First-principles data

Task: estimate the r2SCAN result for NbPdAu2 (space group P4/mmm).
Answer: cell volume 66.84 Å³ and number of atoms in the cell 4

Task: estimate the r²SCAN+U result for Ba2VO4 (space group I4/mmm).
Answer: cell volume (Z = 2) 212.1 Å³

Task: estimate the r2SCAN result for Y7CoS5 (space group Cmcm).
Answer: cell volume 1166 Å³, number of atoms in the cell 52 and volume per atom 22.43 Å³

Task: estimate the HSE06 result for CaTi2O5 (space group P21).
Answer: cell volume 714.9 Å³ and number of formula units Z 8

Q: What does MS2 give for mercury chromium selenide (HgCr2Se4) (space group Fd-3m)?
A: The cell volume (Z = 8) is 1253 Å³.

Task: estimate the PBEsol result for W5Co (space group Cmmm).
Answer: cell volume 179.3 Å³, number of formula units Z 2 and volume per atom 14.94 Å³

Q: What does PET-OMAD-S (machine-learned potential) give for ilmenite-type NaNbO3 (space group R-3)?
A: The cell volume (hexagonal axes) is 386.8 Å³ and the number of atoms in the cell is 30.

Q: What does PBEsol give for MgIr2Ge2 (space group Pmmn)?
A: The cell volume is 162.0 Å³ and the number of formula units Z is 2.

Q: What does PBEsol give for Sn6SiO8 (space group F-43m)?
A: The cell volume (Z = 4) is 1090 Å³.

Task: estimate the r2SCAN result for Y4Zr3O12 (space group P-1).
Answer: cell volume 251.9 Å³ and number of atoms in the cell 19

Q: What does r2SCAN give for lithium metaaluminate (LiAlO2) (space group P63mc)?
A: The cell volume (8 atoms) is 64.64 Å³.

Task: estimate the r2SCAN result for TiV2 (space group I4/mmm).
Answer: cell volume 92.40 Å³, number of formula units Z 2 and volume per atom 15.40 Å³

Q: What does r2SCAN give for TaNb2W3 (space group C2/m)?
A: The cell volume is 404.3 Å³, the number of atoms in the cell is 24 and the volume per atom is 16.84 Å³.

Task: estimate the r²SCAN+rVV10 result for Tl2GeO3 (space group Cmc21).
Answer: cell volume 426.5 Å³, number of formula units Z 4 and volume per atom 17.77 Å³

Task: estimate the HSE06 result for V3Cu4 (space group P6/mmm).
Answer: cell volume (7 atoms) 89.24 Å³ and volume per atom 12.75 Å³

Q: What does r2SCAN give for HfZrB4 (space group P6/mmm)?
A: The cell volume is 60.49 Å³ and the number of formula units Z is 1.

Q: What does r2SCAN give for Sc8Co2Ru (space group C2/m)?
A: The cell volume (22 atoms) is 427.0 Å³.

Q: What does r2SCAN give for BeZnSnPbAs4 (space group I-4)?
A: The cell volume (16 atoms) is 388.9 Å³.

Task: estimate the PBE result for Rh2PS3 (space group P21).
Answer: cell volume 186.6 Å³ and number of formula units Z 2

Q: What does PBEsol give for LaZnAuAg (space group R3m)?
A: The cell volume (hexagonal axes) is 258.2 Å³, the number of formula units Z is 3 and the volume per atom is 21.51 Å³.

Task: estimate the PBEsol result for ordered Mg0.375Hg0.375Zn0.25Se (space group Cmm2).
Answer: cell volume 835.1 Å³ and number of atoms in the cell 32

Q: What does r2SCAN give for Ag2Au (space group I4/mmm)?
A: The cell volume is 104.0 Å³ and the number of formula units Z is 2.

Q: What does PBE give for CsMgP (space group P4/nmm)?
A: The cell volume (6 atoms) is 182.9 Å³ and the volume per atom is 30.49 Å³.

Q: What does r2SCAN give for AuOF (space group C2/m)?
A: The cell volume (Z = 4) is 184.1 Å³ and the volume per atom is 15.35 Å³.

Task: estimate the r²SCAN+SOC result for KAgAsCl6 (space group C2).
Answer: cell volume (Z = 2) 527.2 Å³

Task: estimate the r²SCAN+U+rVV10 result for GaTiSnCl6 (space group C2).
Answer: cell volume (18 atoms) 494.1 Å³

Task: estimate the optB88-vdW result for RbY2InS4 (space group P-6m2).
Answer: cell volume 211.0 Å³ and number of atoms in the cell 8

Q: What does PBEsol give for LaNiSn2 (space group Cmcm)?
A: The cell volume (Z = 4) is 365.6 Å³.

Q: What does r2SCAN give for Lu2TiO5 (space group C2/m)?
A: The cell volume (32 atoms) is 393.0 Å³.

Task: estimate the r2SCAN result for Ba4Zn2N2AsP (space group Pm).
Answer: cell volume (Z = 1) 256.3 Å³

Task: estimate the r²SCAN+rVV10 result for Y5Bi4Te (space group I4/m).
Answer: cell volume (Z = 2) 614.4 Å³

Task: estimate the r2SCAN result for HfMoSi4C6 (space group Pmm2).
Answer: cell volume 139.3 Å³ and number of formula units Z 1